| crystal | symmetry | functional | result |
|---|---|---|---|
| Al2C3Ta | P-3m1 | GGA-PBEsol | unit cell volume (Z = 1) 61.03 Å³ |
| As4BeMgSn2 | I-4 | r2SCAN meta-GGA | unit cell volume (16 atoms) 397.2 Å³ |
| vacancy-ordered double perovskite Rb2PtCl6 | Fm-3m | SOGGA11 | unit cell volume (Z = 4) 1334 Å³ |
| ScNbOSe2 | R-3m | r2SCAN+rVV10 | unit cell volume (hexagonal axes, Z = 6) 522.0 Å³; volume per atom 17.40 Å³ |
| Ag2GeTe3 | Cmc21 | PET-OMat-S+D3(BJ) (machine-learned potential) | unit cell volume (24 atoms) 737.1 Å³; volume per atom 30.71 Å³ |
| O2Ru | P42/mnm | MACE-MPA-0 (machine-learned potential) | unit cell volume (6 atoms) 65.84 Å³ |
| Ca3Hf2O7 | I4/mmm | WC | unit cell volume (24 atoms) 329.9 Å³ |
| Au4Co3Sc2 | Fmmm | GGA-PBEsol | unit cell volume 550.8 Å³; number of formula units Z 4 |
| Ca2LaSe6Ta | R-3 | r2SCAN meta-GGA | unit cell volume (hexagonal axes) 863.2 Å³; number of atoms in the cell 30 |
| RuNi | Pmmn | HISS | unit cell volume (4 atoms) 47.05 Å³; volume per atom 11.76 Å³ |
| K3Na2AlO4 | P42/nnm | GGA-PBE | unit cell volume 370.6 Å³; number of formula units Z 2 |
| Sc5SiS4 | I4/m | r2SCAN meta-GGA | unit cell volume (Z = 2) 366.0 Å³ |